DFT results

tetragonal Au1 Ta8 (space group I4/mmm, #139) by DFT-r2SCAN -> free-carrier plasma energy without interband screening 4.62 eV, minimum principal-axis bare plasma energy ħω_p,min 3.93 eV, lowest plasmon excitation energy 21.31 eV, negative of the ratio of the real to the imaginary part of the permittivity at 633 nm 0.28, solar absorptance of an opaque sample 36 %, light transmittance τ_v of a 10 nm layer 22 %